HfP$_{2}$S$_{6}$ (space group Fdd2, no. 43) was studied in DFT-r2SCAN (remark: signs depend on the cell's orientation), where its second-order non-linear optical coefficient d32 equals -13.7 pm/V, its second-order non-linear optical coefficient d33 equals 6.65 pm/V and its second-order non-linear optical coefficient d31 equals 0.01 pm/V.
Within DFT-r2SCAN, Ag$_{2}$S$_{3}$ (space group Fdd2, no. 43) (remark: signs depend on the cell's orientation) is found to have a second-order non-linear optical coefficient d31 of 38.3 pm/V, a second-order non-linear optical coefficient d33 of 20.8 pm/V and a second-order non-linear optical coefficient d32 of -5.21 pm/V.
Within DFT-r2SCAN, BaSr2Y6O12 (space group P-6) (remark: signs depend on the cell's orientation) is found to have a second-order non-linear optical coefficient d22 of -0.18 pm/V and a second-order non-linear optical coefficient d11 of 0.17 pm/V.
Within DFT-r2SCAN, Ca$_{5}$(BO$_{3}$)$_{3}$F (space group Cm, no. 8) (remark: signs depend on the cell's orientation) is found to have a second-order non-linear optical coefficient d12 of 0.91 pm/V, a second-order non-linear optical coefficient d31 of -0.75 pm/V, a second-order non-linear optical coefficient d32 of 0.62 pm/V, a second-order non-linear optical coefficient d11 of -0.39 pm/V, a second-order non-linear optical coefficient d13 of -0.14 pm/V and a second-order non-linear optical coefficient d33 of -0.02 pm/V.
Within DFT-r2SCAN, BaGa$_{2}$GeSe$_{6}$ (space group P1, no. 1) (remark: signs depend on the cell's orientation) is found to have a second-order non-linear optical coefficient d11 of 35.9 pm/V, a second-order non-linear optical coefficient d22 of 24.4 pm/V, a second-order non-linear optical coefficient d23 of -23.0 pm/V, a second-order non-linear optical coefficient d16 of 21.1 pm/V, a second-order non-linear optical coefficient d12 of -14.8 pm/V and a second-order non-linear optical coefficient d32 of 11.6 pm/V.
Within DFT-r2SCAN, Ca$_{4}$YO(BO$_{3}$)$_{3}$ (space group Cm, no. 8) (remark: signs depend on the cell's orientation) is found to have a second-order non-linear optical coefficient d12 of 1.78 pm/V, a second-order non-linear optical coefficient d32 of 1.15 pm/V, a second-order non-linear optical coefficient d13 of -0.91 pm/V, a second-order non-linear optical coefficient d33 of -0.68 pm/V, a second-order non-linear optical coefficient d11 of -0.60 pm/V and a second-order non-linear optical coefficient d31 of -0.56 pm/V.
Mg$_{2}$CdTe$_{3}$ (space group Cc, no. 9) was studied in DFT-r2SCAN (remark: signs depend on the cell's orientation), where its second-order non-linear optical coefficient d33 equals -25.6 pm/V, its second-order non-linear optical coefficient d12 equals -17.4 pm/V, its second-order non-linear optical coefficient d11 equals 17.1 pm/V, its second-order non-linear optical coefficient d32 equals 12.3 pm/V, its second-order non-linear optical coefficient d31 equals 12.0 pm/V and its second-order non-linear optical coefficient d13 equals 0.14 pm/V.
Within DFT-r2SCAN, langasite-type Ba$_{3}$Ga$_{3}$TaSi$_{2}$O$_{14}$ (remark: signs depend on the cell's orientation) is found to have a second-order non-linear optical coefficient d11 of -1.09 pm/V.
Within DFT-r2SCAN, tetragonal perovskite PbTiO$_{3}$ (remark: signs depend on the cell's orientation) is found to have a second-order non-linear optical coefficient d31 of -19.1 pm/V and a second-order non-linear optical coefficient d33 of 2.49 pm/V.
Within DFT-r2SCAN, LaTa$_{7}$O$_{19}$ (space group P$\bar{6}$c2, no. 188) (remark: signs depend on the cell's orientation) is found to have a second-order non-linear optical coefficient d22 of -0.44 pm/V.
Within DFT-r2SCAN, ordered AgGe$_{0.5}$Si$_{0.5}$S$_{2}$ (space group Pmn2$_{1}$, no. 31) (remark: signs depend on the cell's orientation) is found to have a second-order non-linear optical coefficient d33 of 19.1 pm/V, a second-order non-linear optical coefficient d31 of -15.0 pm/V and a second-order non-linear optical coefficient d32 of -6.32 pm/V.
SrWN3 (space group P1) was studied in DFT-r2SCAN (remark: signs depend on the cell's orientation), where its second-order non-linear optical coefficient d22 equals 12.9 pm/V, its second-order non-linear optical coefficient d11 equals 9.18 pm/V, its second-order non-linear optical coefficient d16 equals 6.73 pm/V and its second-order non-linear optical coefficient d23 equals -2.72 pm/V.
W$_{3}$Se$_{2}$S$_{4}$ (space group P3m1, no. 156) was studied in DFT-r2SCAN (remark: signs depend on the cell's orientation), where its second-order non-linear optical coefficient d33 equals -4.13 pm/V, its second-order non-linear optical coefficient d22 equals -3.12 pm/V and its second-order non-linear optical coefficient d31 equals 2.80 pm/V.
Within DFT-r2SCAN, ordered Ga$_{0.75}$Al$_{0.25}$Sb (space group P$\bar{4}$3m, no. 215) (remark: signs depend on the cell's orientation) is found to have a second-order non-linear optical coefficient d14 of 231 pm/V.
Within DFT-r2SCAN, MgAl2Te4 (space group I-42m) (remark: signs depend on the cell's orientation) is found to have a second-order non-linear optical coefficient d14 of -19.5 pm/V.
Within DFT-r2SCAN, ordered PbZr$_{0.6}$Ti$_{0.4}$O$_{3}$ (space group Cm, no. 8) (remark: signs depend on the cell's orientation) is found to have a second-order non-linear optical coefficient d33 of -11.0 pm/V, a second-order non-linear optical coefficient d12 of 4.85 pm/V, a second-order non-linear optical coefficient d11 of -4.58 pm/V, a second-order non-linear optical coefficient d31 of -4.34 pm/V, a second-order non-linear optical coefficient d13 of 2.21 pm/V and a second-order non-linear optical coefficient d32 of 0.02 pm/V.